Computed values

formula, symmetry, case, theory, remark, result
Cu2SiSeS2, Imm2, -, DFT (r2SCAN), -, static permittivity 10.7
RuTlKCl6, No. 5, -, r2SCAN+rVV10, -, electron mass (along b) 12 m_e; electron mass (at 14° from [101]) 19 m_e; electron mass (at 3° from [10−1]) 25 m_e
orthorhombic dicobalt silicide, -, V in dilute solid solution, DFT (r2SCAN), it replaces Co, heat of solution at saturation 0.63 eV; change of volume 3.2 Å³ per solute atom
Pd4Ni, No. 139, -, DFT (r2SCAN), -, interband ε2 (0.5 eV) 117; interband ε2 (0.75 eV) 61; interband ε2 (1 eV) 40; interband ε2 (1.25 eV) 31; interband ε2 (1.5 eV) 26; interband ε2 (2 eV) 17
CoPtNi2, No. 123, -, DFT-PBEsol, -, elastic constant C12 182.6 GPa; elastic constant C13 191.6 GPa; elastic constant C33 336.8 GPa; elastic constant C44 154.7 GPa; largest spin moment on one atom 1.834 μB; Poisson's ratio (Hill average) 0.294
W2TiC2, No. 71, -, PBEsol+DMFT, -, largest lasting moment of a d shell in the paramagnet 0.064 μB; largest instantaneous moment of a d shell 1.540 μB; mass enhancement of the quasiparticles 1.034
"InP0.75As0.25/InAs interface, pseudomorphic on InP(001)", -, -, HSE06 with spin–orbit coupling, -, electron barrier from the first layer into the second -0.357 eV; hole barrier from the first layer into the second -0.418 eV; theoretical first layer's gap 1.094 eV; theoretical second layer's gap 0.319 eV
C12H36AgBiI12N4, No. 2, "(-111) facet, outermost layer H (out of C2NH), subsurface half a plane of C2H6I2, H, H, HI, C2N (out of C2NH) and C, from the bulk band edges", r2SCAN+rVV10, -, surface electron affinity 2.87 eV
ZnBeTe2, Pmc21, -, r2SCAN+rVV10 and r2SCAN, -, strongest Raman line 144 cm-1; strongest Raman line percent of area 34; strongest Raman line efficiency 410 ×10⁻⁹ per cm per sr; total Raman efficiency 1200 ×10⁻⁹ per cm per sr; mean electronic permittivity 7.28
Tl3Th, No. 221, -, DFT (r2SCAN), -, mean Bader charge (Th) 1.55 e; mean Bader charge (Tl) -0.52 e
PZT 50/50, No. 107, -, DFT (r2SCAN), -, theoretical band gap 2.61 eV
Ba2Au6AlGe, Immm, -, DFT (r2SCAN), -, field gradient Vzz (Ba) -0.95 ×10²¹ V/m²; field gradient's asymmetry (Ba) 0.04; quadrupole coupling size (Ba) 5.42 MHz; highest NQR line (Ba) 2.71 MHz; field gradient Vzz (Al) -1.54 ×10²¹ V/m²; field gradient's asymmetry (Al) 0.54